First-principles data

compound, symmetry, case, functional, remark, highest zone-center phonon [cm⁻¹]
monoclinic hafnium molybdate, "C2/c, monoclinic", -2% (001) biaxial strain, PET-MAD-S 1.6 (machine-learned potential), without LO-TO splitting, 984